First-principles data

* Ca₂NiO₄ in I4/mmm, tetragonal: r²SCAN+U 3d orbital population per Ni atom (occupied states) 8.0, barycentre of the filled part of the Ni 3d band referenced to the Fermi energy -3.77 eV, 2p orbital population per O atom (occupied states) 5.1, barycentre of the filled part of the O 2p band referenced to the Fermi energy -2.05 eV
* C26H10N4S4 in P-1: r²SCAN+rVV10 2p orbital population per C atom (occupied states) 2.7, occupied C 2p band center relative to the valence band maximum -5.50 eV, 1s orbital population per H atom (occupied states) 0.7, occupied H 1s band center relative to the valence band maximum -6.67 eV, 2p orbital population per N atom (occupied states) 3.5, occupied N 2p band center relative to the valence band maximum -4.10 eV
* DyIn₂Ni₉ in P4/mbm, tetragonal: r2SCAN 5p orbital population per In atom (occupied states) 2.5, barycentre of the filled part of the In 5p band referenced to the Fermi energy -4.00 eV
* AuSr in P2₁/m, monoclinic: r2SCAN 5d orbital population per Au atom (occupied states) 9.9, barycentre of the filled part of the Au 5d band referenced to the Fermi energy -4.70 eV
* ordered Sr₀.₅Ca₀.₅Ag in Amm2, orthorhombic: r2SCAN 4d orbital population per Ag atom (occupied states) 9.9, barycentre of the filled part of the Ag 4d band referenced to the Fermi energy -5.09 eV
* BiCdNpO6 in P-31c: r2SCAN 6d orbital population per Np atom (occupied states) 1.7, occupied Np 6d band center relative to the valence band maximum -4.06 eV, 5f orbital population per Np atom (occupied states) 3.5, occupied Np 5f band center relative to the valence band maximum -2.59 eV, 2p orbital population per O atom (occupied states) 4.7, occupied O 2p band center relative to the valence band maximum -2.73 eV
* NiSe₈Ta₈ in Pnma, orthorhombic: r2SCAN 3d orbital population per Ni atom (occupied states) 8.6, barycentre of the filled part of the Ni 3d band referenced to the Fermi energy -2.98 eV, 5d orbital population per Ta atom (occupied states) 4.0, barycentre of the filled part of the Ta 5d band referenced to the Fermi energy -2.81 eV, 4p orbital population per Se atom (occupied states) 4.4, barycentre of the filled part of the Se 4p band referenced to the Fermi energy -4.07 eV
* Ni₂Se₆Ta in C2/m, monoclinic: r²SCAN+rVV10 3d orbital population per Ni atom (occupied states) 8.6, barycentre of the filled part of the Ni 3d band referenced to the Fermi energy -3.03 eV, 5d orbital population per Ta atom (occupied states) 3.7, 4p orbital population per Se atom (occupied states) 4.4, barycentre of the filled part of the Se 4p band referenced to the Fermi energy -3.63 eV
* CuSc₃Te₂Zr₃ in P-62m, hexagonal: r2SCAN 5s orbital population per Te atom (occupied states) 1.6, barycentre of the filled part of the Te 5s band referenced to the Fermi energy -13.04 eV, 5p orbital population per Te atom (occupied states) 4.3, barycentre of the filled part of the Te 5p band referenced to the Fermi energy -4.98 eV
* ordered Ga₀.₈₇₅Al₀.₁₂₅ in Fm-3m, cubic: r2SCAN 4s orbital population per Ga atom (occupied states) 1.2, barycentre of the filled part of the Ga 4s band referenced to the Fermi energy -5.26 eV, 4p orbital population per Ga atom (occupied states) 1.8, barycentre of the filled part of the Ga 4p band referenced to the Fermi energy -4.58 eV, 3p orbital population per Al atom (occupied states) 1.7, barycentre of the filled part of the Al 3p band referenced to the Fermi energy -4.87 eV
* FeO₈PbSe₂ in C2/m, monoclinic: r²SCAN+U 4p orbital population per Se atom (occupied states) 1.4, occupied Se 4p band center relative to the valence band maximum -7.31 eV, 2p orbital population per O atom (occupied states) 4.9, occupied O 2p band center relative to the valence band maximum -4.25 eV
* AgCs₂I₃ in Pnma, orthorhombic: r²SCAN+rVV10 5p orbital population per Cs atom (occupied states) 6.0, occupied Cs 5p band center relative to the valence band maximum -7.43 eV, 4d orbital population per Ag atom (occupied states) 10, occupied Ag 4d band center relative to the valence band maximum -2.52 eV, 5p orbital population per I atom (occupied states) 5.6, occupied I 5p band center relative to the valence band maximum -1.24 eV
* CaCuGeO4·H2O in P21/c: r²SCAN+U 2p orbital population per O atom (occupied states) 5.1, occupied O 2p band center relative to the valence band maximum -2.76 eV, 1s orbital population per H atom (occupied states) 0.4, occupied H 1s band center relative to the valence band maximum -7.24 eV
* Bi₂Ga in P6/mmm, hexagonal: r²SCAN+rVV10 4s orbital population per Ga atom (occupied states) 1.8, barycentre of the filled part of the Ga 4s band referenced to the Fermi energy -5.11 eV, 4p orbital population per Ga atom (occupied states) 1.5, 6s orbital population per Bi atom (occupied states) 1.9, barycentre of the filled part of the Bi 6s band referenced to the Fermi energy -10.89 eV, 6p orbital population per Bi atom (occupied states) 3.0
* TlScCl4 in P2/c: r²SCAN+rVV10 6s orbital population per Tl atom (occupied states) 1.9, occupied Tl 6s band center relative to the valence band maximum -2.87 eV, 6p orbital population per Tl atom (occupied states) 0.7, 3d orbital population per Sc atom (occupied states) 1.5, 3p orbital population per Cl atom (occupied states) 5.4, occupied Cl 3p band center relative to the valence band maximum -1.92 eV
* Pa2AsN2 in P-3m1: r2SCAN 4p orbital population per As atom (occupied states) 3.5, barycentre of the filled part of the As 4p band referenced to the Fermi energy -2.60 eV, 2p orbital population per N atom (occupied states) 3.7, barycentre of the filled part of the N 2p band referenced to the Fermi energy -4.13 eV
* Cl₅CsLaNa in C2/c, monoclinic: r²SCAN+rVV10 5p orbital population per Cs atom (occupied states) 6.0, occupied Cs 5p band center relative to the valence band maximum -5.59 eV, 5d orbital population per La atom (occupied states) 1.5, 4f orbital population per La atom (occupied states) 0.2, occupied La 4f band center relative to the valence band maximum -0.58 eV, 3p orbital population per Cl atom (occupied states) 5.6
* NdRhGe in Pnma: r2SCAN 5d orbital population per Nd atom (occupied states) 2.2, barycentre of the filled part of the Nd 5d band referenced to the Fermi energy -2.42 eV, 4d orbital population per Rh atom (occupied states) 8.3, barycentre of the filled part of the Rh 4d band referenced to the Fermi energy -2.66 eV, 4s orbital population per Ge atom (occupied states) 1.3, barycentre of the filled part of the Ge 4s band referenced to the Fermi energy -9.08 eV
* BGaLa₂Pd₆ in Pmmn, orthorhombic: r2SCAN 4s orbital population per Ga atom (occupied states) 1.2, barycentre of the filled part of the Ga 4s band referenced to the Fermi energy -7.02 eV, 4p orbital population per Ga atom (occupied states) 2.3, barycentre of the filled part of the Ga 4p band referenced to the Fermi energy -2.65 eV, 2p orbital population per B atom (occupied states) 2.5, barycentre of the filled part of the B 2p band referenced to the Fermi energy -4.42 eV
* AuGe₂LaMn in I-4m2, tetragonal: r2SCAN 5d orbital population per Au atom (occupied states) 9.6, barycentre of the filled part of the Au 5d band referenced to the Fermi energy -5.53 eV, 4s orbital population per Ge atom (occupied states) 1.4, barycentre of the filled part of the Ge 4s band referenced to the Fermi energy -9.25 eV, 4p orbital population per Ge atom (occupied states) 3.1, barycentre of the filled part of the Ge 4p band referenced to the Fermi energy -3.44 eV
* Cr₄Ir₃Ru in I4/mmm, tetragonal: r2SCAN 3d orbital population per Cr atom (occupied states) 5.0, barycentre of the filled part of the Cr 3d band referenced to the Fermi energy -2.04 eV, 4d orbital population per Ru atom (occupied states) 7.3, barycentre of the filled part of the Ru 4d band referenced to the Fermi energy -2.62 eV, 5d orbital population per Ir atom (occupied states) 7.9, barycentre of the filled part of the Ir 5d band referenced to the Fermi energy -3.29 eV
* C8H22I6N2Pb in P21/c: r²SCAN+rVV10 2p orbital population per N atom (occupied states) 3.7, occupied N 2p band center relative to the valence band maximum -8.63 eV, 1s orbital population per H atom (occupied states) 0.6, occupied H 1s band center relative to the valence band maximum -6.10 eV, 6s orbital population per Pb atom (occupied states) 2.0, occupied Pb 6s band center relative to the valence band maximum -6.94 eV
* La2Pd4Ga3Sn in P-4m2: r2SCAN 5p orbital population per Sn atom (occupied states) 2.6, barycentre of the filled part of the Sn 5p band referenced to the Fermi energy -3.00 eV
* CaPt2Zn5 in Immm: r2SCAN 5d orbital population per Pt atom (occupied states) 9.5, barycentre of the filled part of the Pt 5d band referenced to the Fermi energy -3.40 eV, 3d orbital population per Zn atom (occupied states) 10, barycentre of the filled part of the Zn 3d band referenced to the Fermi energy -7.40 eV
* Ag₄Ba₃Pt₂ in C2/m, monoclinic: r2SCAN 5p orbital population per Ba atom (occupied states) 6.0, barycentre of the filled part of the Ba 5p band referenced to the Fermi energy -13.70 eV, 5d orbital population per Pt atom (occupied states) 9.5, barycentre of the filled part of the Pt 5d band referenced to the Fermi energy -2.19 eV, 4d orbital population per Ag atom (occupied states) 9.9, barycentre of the filled part of the Ag 4d band referenced to the Fermi energy -4.79 eV
* CrV₃W₃ in P-1, triclinic: r2SCAN 3d orbital population per V atom (occupied states) 3.9, barycentre of the filled part of the V 3d band referenced to the Fermi energy -1.50 eV, 5d orbital population per W atom (occupied states) 5.0, barycentre of the filled part of the W 5d band referenced to the Fermi energy -2.55 eV, 3d orbital population per Cr atom (occupied states) 5.2, barycentre of the filled part of the Cr 3d band referenced to the Fermi energy -1.65 eV
* MgTeO4 in P2/c: r2SCAN 5s orbital population per Te atom (occupied states) 0.7, occupied Te 5s band center relative to the valence band maximum -9.70 eV, 5p orbital population per Te atom (occupied states) 1.3, occupied Te 5p band center relative to the valence band maximum -5.49 eV, 2p orbital population per O atom (occupied states) 5.1, occupied O 2p band center relative to the valence band maximum -2.50 eV
* AgLaSi₂ in P2₁/m, monoclinic: r2SCAN 3p orbital population per Si atom (occupied states) 2.9, barycentre of the filled part of the Si 3p band referenced to the Fermi energy -3.62 eV
* Ca₂Ge₃Ni₄Zn in P-4m2, tetragonal: r2SCAN 4p orbital population per Ge atom (occupied states) 3.5, barycentre of the filled part of the Ge 4p band referenced to the Fermi energy -3.23 eV
* AsCuGeZr in P4/nmm, tetragonal: r2SCAN 4p orbital population per Ge atom (occupied states) 3.2, barycentre of the filled part of the Ge 4p band referenced to the Fermi energy -3.34 eV, 4s orbital population per As atom (occupied states) 1.7, barycentre of the filled part of the As 4s band referenced to the Fermi energy -11.36 eV, 4p orbital population per As atom (occupied states) 3.3, barycentre of the filled part of the As 4p band referenced to the Fermi energy -4.11 eV
* La₅Se₄Sn in I4/m, tetragonal: r²SCAN+rVV10 5d orbital population per La atom (occupied states) 2.1, 4f orbital population per La atom (occupied states) 0.2, barycentre of the filled part of the La 4f band referenced to the Fermi energy -2.17 eV, 5s orbital population per Sn atom (occupied states) 1.3, barycentre of the filled part of the Sn 5s band referenced to the Fermi energy -7.13 eV, 5p orbital population per Sn atom (occupied states) 2.9
* Ca2IrZn in R3m: r²SCAN+rVV10 5d orbital population per Ir atom (occupied states) 8.8, barycentre of the filled part of the Ir 5d band referenced to the Fermi energy -2.14 eV, 3d orbital population per Zn atom (occupied states) 10, barycentre of the filled part of the Zn 3d band referenced to the Fermi energy -7.29 eV